Crystal, Symmetry, Functional, Result
Cs₂ZnS₂, "Ibam, No. 72", RS-DDH, computed largest E_g near the Fermi energy 4.434 eV; computed ε(lowest unoccupied) − ε(highest occupied) 4.434 eV
AcHg₂In, "Cmcm, No. 63", r2SCAN+rVV10, volume per atom 27.6 Å3/atom